MoRh5Zn4 [P4/mmm] by r2SCAN => PDOS(E_F) of molybdenum 4d orbitals per eV per atom of Mo 1.06, PDOS(E_F) of rhodium 4d orbitals per eV per atom of Rh 0.65, PDOS(E_F) of zinc 3d orbitals per eV per atom of Zn 0.019
Li5ThO5 [C2/m] by r2SCAN => avg. Bader charge (Li) 0.90 e, avg. Bader charge (Th) 2.66 e, avg. Bader charge (O) -1.43 e
AgGa3 [Pm-3m] by r2SCAN => PDOS(E_F) of silver 4d orbitals per eV per atom of Ag 0.078, PDOS(E_F) of gallium 4s orbitals per eV per atom of Ga 0.15, PDOS(E_F) of gallium 4p orbitals per eV per atom of Ga 0.33
Tb4FeGa6Ge6 [Im-3m] by r2SCAN (remark: 4f levels left out) => calculated band gap 0.00 eV
GaAl2P3 [P3m1], at 2 GPa by HSE06+BSE => BSE refractive index at 589 nm 3.234
Hf3ZrN3 [R3m] by HSEsol => DOS within ~0.2 eV of E_F 0.449 states/eV per atom
PbLa3VO8 [Cmcm], conduction-band electrons by r2SCAN + spin-orbit coupling => highest power factor normalised by the relaxation time at 300 K 15 ×10¹⁰ W/(m K² s), highest power factor normalised by the relaxation time at 600 K 18 ×10¹⁰ W/(m K² s), highest power factor normalised by the relaxation time at 900 K 17 ×10¹⁰ W/(m K² s)
amorphous Al0.25Hf0.125O0.625, substitutional Mo on the Al site, mean over sites by HSE06 (remark: this method failed its lab check; a learned potential made the glass) => (3+/2+) CTL above the VBM 1.57 eV, (3+/2+) CTL below the CBM 4.16 eV, (2+/+) CTL above the VBM 2.51 eV, (2+/+) CTL below the CBM 3.22 eV, (+/0) CTL above the VBM 3.37 eV, (+/0) CTL below the CBM 2.36 eV
C13H12N4O2 [P21/m] by r2SCAN+rVV10 => H–N nearest-neighbor distance 1.02 Å, C–H nearest-neighbor distance 1.08 Å, C–O nearest-neighbor distance 1.23 Å, C–N nearest-neighbor distance 1.29 Å, first-neighbor distance r(C–C) 1.38 Å
Mg2Rh3Al5 [C2/c] by r2SCAN => colour parameter L* 78, a* value 1, CIELAB b* 5, chroma (C*_ab) 5
Ca2Pt3O8 [R-3m], O monovacancy, site 6c at 0 0 0.1 by DD-RSH-CAM (remark: further charges may be stable) => (0/-) CTL above the VBM 2.12 eV, (0/-) CTL below the CBM 2.05 eV, (-/2-) CTL above the VBM 2.60 eV, (-/2-) CTL below the CBM 1.57 eV
Tl2GeS3 [C2/m] by r2SCAN+rVV10 => number of 6s electrons per thallium atom in filled states 1.8, band center ε_6s − E_VBM of occupied Tl states -4.25 eV, number of 6p electrons per thallium atom in filled states 1.0, number of 4s electrons per germanium atom in filled states 1.2, band center ε_4s − E_VBM of occupied Ge states -10.22 eV, number of 4p electrons per germanium atom in filled states 2.2